Simulation summary

Formula & Space group & Theory & Slowest magnon speed [km/s] \\
\hline
Li4MnFeO6 & C2 & r2SCAN & 3.7 \\